## Sc₃PtAuIn₃ in P-6
r2SCAN results
cell volume V (8 atoms): 165.5 Å³
volume per atom: 20.69 Å³

## zinc-blende SnC in F-43m
PBEsol results
cell volume V: 127.1 Å³
number of atoms in the cell: 8

## scheelite-type RbTcO₄
PBEsol results
unit cell volume (24 atoms): 443.7 Å³
volume per atom: 18.49 Å³

## VCrGaC in P6₃mc
r2SCAN results
unit cell volume: 90.94 Å³
number of formula units Z: 2

## Re₃Bi₂S₃ in P-62m
PBEsol results
cell volume: 153.3 Å³
number of atoms in the cell: 8

## Rb₂K₂Ge₉ in I4mm
r2SCAN results
conventional cell volume (26 atoms): 830.7 Å³

## Ti₃In in Pm-3m
PET-OMAD-S (machine-learned potential) results
unit-cell volume (Z = 1): 69.56 Å³
volume per atom: 17.39 Å³

## Ni₂Sb₃Te in R-3
r2SCAN results
volume of the unit cell (hexagonal axes): 748.4 Å³
number of atoms in the cell: 36
volume per atom: 20.79 Å³

## FeAg₆Cu₂ in Fmmm
PBEsol results
unit cell volume (36 atoms): 541.0 Å³

## SbNi₇O₁₂ in Cm
PBE+U results
volume of the unit cell: 398.4 Å³
number of atoms in the cell: 40
volume per atom: 9.960 Å³

## Os₃RhSi₄ in R3
r2SCAN results
cell volume V (hexagonal axes): 321.1 Å³
number of atoms in the cell: 24

## MgIn4ON4 in Imm2
r2SCAN+rVV10 results
unit cell volume: 889.8 Å³
number of atoms in the cell: 60
volume per atom: 14.83 Å³